DFT results

r2SCAN+rVV10 gives C6H16FeN2O6P2 (P-1) a cell volume V (66 atoms) of 606.5 Å³.
r2SCAN+rVV10 predicts that TaAlCsSi₂N₅ (P3m1) has a conventional cell volume of 830.4 Å³ and a number of formula units Z of 4.
PET-OMat-S (machine-learned potential) gives BeSe (beryllium selenide) (Fm3̄m) a volume of the conventional unit cell (Z = 4) of 119.2 Å³ and a volume per atom of 14.90 Å³.
r2SCAN+D3(BJ) predicts that CsRbKP (F-43m) has a cell volume V of 549.7 Å³ and a number of formula units Z of 4.
DFT-r2SCAN predicts that PdPt2Ga6 (P-3m1) has a cell volume (9 atoms) of 156.2 Å³.
DFT-r2SCAN gives Pd₃PtNb₂ (Pmm2) a cell volume (6 atoms) of 93.83 Å³.
DFT-r2SCAN gives AlGaMo (I4₁/amd) a unit cell volume (Z = 8) of 359.5 Å³ and a volume per atom of 14.98 Å³.
PBE+U predicts that Ca4ZrCr3O12 (Cmmm) has a unit cell volume (40 atoms) of 478.0 Å³.